DFT results

formula  symmetry  theory  result
TiGe2O6  C222  MACE-MPA-0 (machine-learned potential)  unit-cell volume 324.7 Å³; number of formula units Z 2; volume per atom 18.04 Å³
Sr$_2$Bi$_2$O$_2$Se$_3$  C2/m, No. 12  GGA-PBE  cell volume (Z = 2) 456.7 Å³
FeCrO$_3$  R3c, No. 161  r²SCAN  cell volume V (hexagonal axes, 30 atoms) 293.7 Å³; volume per atom 9.790 Å³
LaYMg$_3$  Imma, No. 74  r²SCAN  unit cell volume (40 atoms) 1125 Å³
RuNiCu$_3$Al$_5$  P4mm, No. 99  HSE  unit cell volume (10 atoms) 129.7 Å³
Ti$_4$S$_3$Se$_5$  P3m1, No. 156  rev-vdW-DF2  cell volume 245.8 Å³; number of formula units Z 1
TaNbN$_2$  Imm2, No. 44  MACE-MPA-0 (machine-learned potential)  cell volume V (8 atoms) 87.33 Å³
α-quartz SiO$_2$  P3$_2$21, No. 154  LDA  unit cell volume 110.4 Å³; number of atoms in the cell 9
Ru$_2$PdAl$_2$  Fmm2, No. 42  r2SCAN+rVV10  volume of the conventional unit cell (Z = 4) 271.5 Å³
TaMnPt2  I4/mmm  GGA-PBEsol  cell volume 117.6 Å³; number of formula units Z 2
Ag4I3Br  Pm-3m  GGA-PBEsol  volume of the unit cell 206.9 Å³; number of formula units Z 1; volume per atom 25.86 Å³
Ga$_2$Al$_3$Sb$_2$P$_3$  Cm, No. 8  GGA-PBEsol  cell volume V 467.5 Å³; number of atoms in the cell 20